Ta2NiSe5 (space group Cmcm), electrons
functional: r2SCAN with spin–orbit coupling
remark: The undoped crystal's own electrons and holes change the coefficient by 10 μV/K or more up to 10²⁰ per cm³ at 300 K, up to 10²¹ at 600 K and up to 10²¹ at 900 K, and the second set's often at heavier doping and lower temperature too. Those values hang on the overlap, and on giving electrons and holes the same relaxation time. r2SCAN can close a real gap
Seebeck coefficient at 900 K (doping 1e+18 per cm³): -27 μV/K
Seebeck coefficient at 900 K (doping 1e+19 per cm³): -28 μV/K
Seebeck coefficient at 900 K (doping 1e+20 per cm³): -34 μV/K
Seebeck coefficient at 900 K (doping 1e+21 per cm³): -68 μV/K

Sr5Au2O8 (space group I4/mmm), temperature: 300 K
functional: r2SCAN
median free path (heat carriers): 23 nm
median speed (heat carriers): 2.9 km/s
median lifetime (heat carriers): 8.6 ps

V15Co (space group Cmmm), neutral V vacancy (site 4 of 7), 32-atom cell, Co-rich
functional: LDA
remark: doubtful: it includes the strain energy of another functional's geometry
formation energy: 3.26 eV

In8P7As (space group F-43m)
functional: LDA
calculated band gap: 0.19 eV